1. N3H [Cc]: r2SCAN+rVV10 hull distance 549 meV atom⁻¹, E_coh 3.79 eV atom⁻¹, mass density 1.56 g/cm^3
2. TcAu2Tl5 [P321]: r2SCAN meta-GGA magnetic moment 0.0 μB per atom
3. Cu2CdSiSe2S2 [C2], n-type carriers: r2SCAN + spin-orbit coupling maximum PF/τ at room temperature 1.6 ×10¹⁰ W/(m K² s), maximum PF/τ at 600 K 4.3 ×10¹⁰ W/(m K² s), maximum PF/τ at 900 K 12 ×10¹⁰ W/(m K² s)
4. K2MoBr5Cl [C2]: r2SCAN+U+rVV10 hull distance 19 meV atom⁻¹, mass density 3.74 g/cm^3
5. Cd3MnTe4 [I-42m], temperature: 300, mass of: Mn, mass: 112.4: Boltzmann equation in r2SCAN, with Mn's mass set to 112.4 (remark: without scattering by spins) directionally averaged κL at room temperature from the r2SCAN phonon BTE with one element's mass altered 5.30 W/(m·K), phonon thermal conductivity κph in the highest-κ direction at room temperature, from the Boltzmann equation with r2SCAN and a modified mass for one element 5.37 W/(m·K), lowest directional κL at room temperature (r2SCAN, phonon BTE, mass of one element altered) 5.15 W/(m·K), ratio of κph along the most conductive direction to that along the least conductive at room temperature with one element assigned a different mass (Boltzmann transport, r²SCAN meta-GGA) 1.04, isotopically pure average lattice thermal conductivity at room temperature (r2SCAN, BTE, one element's mass changed) 5.36 W/(m·K), κL along a at room temperature (BTE, r2SCAN, one element's mass modified) 5.37 W/(m·K)
6. Ag4SiS4 [C2]: r2SCAN shifted to the HSE06 gap calculated blueshift of the absorption onset from the bandgap 0.78 eV, direct absorption edge (α = 10 μm⁻¹) 2.49 eV, coefficient of direct absorption for 589 nm light 0.97 per μm, ideal solar cell efficiency η (thickness L = 0.5 μm, direct absorption) 14.7 %
7. AgGa6Sn [P-1]: r2SCAN meta-GGA ε1 at 633 nm -29, dielectric loss factor ε″ at 633 nm wavelength 31
8. PtSnSe4 [C2/m], 119Sn Mössbauer spectrum: r2SCAN+rVV10 Sn isomer shift δ (vs. CaSnO3 or SnO2) 1.56 mm/s, Mössbauer quadrupole splitting of tin 0.36 mm/s, main component Vzz of the EFG tensor at Sn -3.98 ×10²¹ V/m², η of the EFG at Sn 0.75
9. RaPH [R3m]: r2SCAN+rVV10 shifted to the HSE06 gap ordinary index no at 589 nm (E ⊥ c) 2.91, refractive index along the c axis at 589 nm 2.61
10. melt-quenched amorphous B2O3–SiO2–Na2O (49.6 mol% B2O3, 34.7 mol% SiO2, 15.7 mol% Na2O): r2SCAN+rVV10 (remark: a learned potential made the glass) ρ 2.121 g/cm^3, elastic modulus 36.012 GPa, average cation coordination 3.846, mean bond distance 1.739 angstrom, formation energy -2.602 eV atom⁻¹
11. Gd5Mg3 [P4/mmm]: r2SCAN meta-GGA distance between the nearest gadolinium and magnesium atoms 3.33 angstrom
12. Fr3BrF2 [Immm]: r2SCAN+rVV10 hole eff. mass (a direction) 1.9 m_e, hole effective mass along [010] 3.7 m_e